[G0W0@r2SCAN (with r2SCAN's spin-orbit coupling added)] Cd6ZnSb2Te4 in C2, #5: calculated least direct gap by G0W0 with spin-orbit coupling = 1.09 eV, calculated excess of the least direct gap over the band gap by G0W0 with spin-orbit coupling = 0.00 eV
[DFT-r2SCAN] Sc6MgSb2 in P-62m, #189: mean Bader charge (Sc) = 1.03 e, mean Bader charge (Mg) = -1.79 e, mean Bader charge (Sb) = -2.20 e
[r2SCAN with HSE06 band edges] orthorhombic AgInS2, native S interstitial (S_i): unpaired electrons (charge +1) = 1, unpaired electrons (charge 0) = 0.00
[DFT-PBEsol] MnPtCo3Ni3 in Amm2, #38, biaxial ε∥ = +1.5%, (010) plane: volume = 11.5 Å³ per atom
[DFT-r2SCAN] BaNp(PO4)2 in C2/c: nearest neighbours (P–O) = 1.53 Å, nearest neighbours (Np–O) = 2.29 Å, nearest neighbours (Ba–O) = 2.73 Å
[HISS+SOC] RbMgAuSe2 in Cmme, #67: calculated band gap = 3.16 eV
[r2SCAN+rVV10] Ca3Rh2Bi3 in P4/mmm, #123: formation energy = -0.72 eV per atom
[DFT-r2SCAN] NaOsO3 in R-3c, #167 (remark: without LO-TO splitting): highest zone-center phonon = 822 cm⁻¹
[r2SCAN+rVV10] SrLa4Se5 in C2/m: formation energy = -2.27 eV per atom
[DFT-HSE06] C6H3KN2O4 in Cc: calculated least direct gap = 3.95 eV, calculated band gap with spin-orbit coupling = 3.87 eV
[DFT-PBEsol] La2Pt3AgSi4 in P-4m2, neutral Si vacancy (site 1 of 3), 40-atom cell: density of states within about 0.4 eV of the Fermi level = 0.480 states/eV per atom
[derived from HSE06, and from the study of self-trapping (r2SCAN, with the carrier's self-interaction removed), with any spin-orbit correction] GaAs3O9 in P21/c, #14: calculated band gap, with any spin-orbit shift, less the depth of the self-trapped hole's level = 2.33 eV